| formula | space group | functional | remark | energy of mixing from ZnO and CdO in the F-43m structure [meV/atom] |
|---|---|---|---|---|
| ZnCdO2 | P-4m2 | vdW-DF | doubtful: the cell and its end members may not have kept one structure | 27.11 |